Simulation summary

- Rh3AgZn4 (P4/mmm, No. 123): DFT (r2SCAN) reflectance (450 nm) 51 %, reflectance (550 nm) 56 %, reflectance (633 nm) 58 %, reflectance (650 nm) 59 %
- Mg2Pd4BiSb (R-3m): DFT (r2SCAN) reflectance (450 nm) 53 %, reflectance (550 nm) 50 %, reflectance (633 nm) 49 %, reflectance (650 nm) 48 %
- ZnAlSn2As4 (I-42m, No. 121): r2SCAN+rVV10 reflectance (450 nm) 37 %, reflectance (550 nm) 34 %, reflectance (633 nm) 27 %, reflectance (650 nm) 25 %
- SrPdAgSb2 (I-4m2, No. 119): r2SCAN+rVV10 reflectance (450 nm) 47 %, reflectance (550 nm) 43 %, reflectance (633 nm) 44 %, reflectance (650 nm) 44 %
- MgAg2ZnIn (P3m1): DFT (r2SCAN) reflectance (450 nm) 69 %, reflectance (550 nm) 61 %, reflectance (633 nm) 57 %, reflectance (650 nm) 55 %
- EuCr2As2 (I4/mmm, No. 139): DFT (r2SCAN) reflectance (450 nm) 36 %, reflectance (550 nm) 35 %, reflectance (633 nm) 36 %, reflectance (650 nm) 38 %
- ZrTiIn2 (P4/mmm): DFT (r2SCAN) reflectance (450 nm) 44 %, reflectance (550 nm) 47 %, reflectance (633 nm) 49 %, reflectance (650 nm) 49 %
- CaPtZn (P-62m, No. 189): DFT (r2SCAN) reflectance (450 nm) 46 %, reflectance (550 nm) 67 %, reflectance (633 nm) 64 %, reflectance (650 nm) 63 %
- MgTi3Ni4 (R-3m): DFT (r2SCAN) reflectance (450 nm) 49 %, reflectance (550 nm) 46 %, reflectance (633 nm) 41 %, reflectance (650 nm) 40 %
- CaInTe2 (P4/mmm): r2SCAN+rVV10 reflectance (450 nm) 30 %, reflectance (550 nm) 35 %, reflectance (633 nm) 35 %, reflectance (650 nm) 34 %
- SrNi3Au2 (P6/mmm, No. 191): DFT (r2SCAN) reflectance (450 nm) 53 %, reflectance (550 nm) 56 %, reflectance (633 nm) 57 %, reflectance (650 nm) 58 %
- Mg3Pd2In2 (R-3m, No. 166): DFT (r2SCAN) reflectance (450 nm) 58 %, reflectance (550 nm) 61 %, reflectance (633 nm) 56 %, reflectance (650 nm) 56 %
- Y5Ir2Sb (I4/mcm): DFT (r2SCAN) reflectance (450 nm) 44 %, reflectance (550 nm) 48 %, reflectance (633 nm) 45 %, reflectance (650 nm) 45 %
- K6InSn2 (R-3m, No. 166): DFT (r2SCAN) reflectance (450 nm) 47 %, reflectance (550 nm) 36 %, reflectance (633 nm) 42 %, reflectance (650 nm) 44 %
- Ni8Sn2Sb (Immm): DFT (r2SCAN) reflectance (450 nm) 44 %, reflectance (550 nm) 57 %, reflectance (633 nm) 62 %, reflectance (650 nm) 63 %
- Rh5Zn2SnB2 (P4/mbm, No. 127): DFT (r2SCAN) reflectance (450 nm) 47 %, reflectance (550 nm) 50 %, reflectance (633 nm) 52 %, reflectance (650 nm) 52 %